According to PBEsol, rhombohedral ordered In0.6Ga0.4As in R3m, No. 160 has a volume of the unit cell (hexagonal axes) of 779.5 Å³ and a number of atoms in the cell of 30.
At the r2SCAN+rVV10 level, CaGeI4 in C2/m shows a volume of the unit cell (12 atoms) of 454.9 Å³ and a volume per atom of 37.91 Å³.
According to MACE-MPA-0 (machine-learned potential), ullmannite (NiSbS) has a unit cell volume (12 atoms) of 211.6 Å³.
At the HSE06 level, PtIn2SnO6 in R3 shows a cell volume V (hexagonal axes, Z = 3) of 381.3 Å³ and a volume per atom of 12.71 Å³.
At the PBE level, CrB-type NdGa shows a volume of the conventional unit cell of 212.2 Å³ and a number of atoms in the cell of 8.
According to r2SCAN, orthorhombic ScGaO3 in Pna21, No. 33 has a unit cell volume (Z = 8) of 452.0 Å³.
According to PBE, NbRu in P4/mmm has a unit cell volume of 31.89 Å³, a number of formula units Z of 1 and a volume per atom of 15.95 Å³.
According to LDA, Nb2InC MAX phase in P63/mmc has a cell volume V (8 atoms) of 121.4 Å³.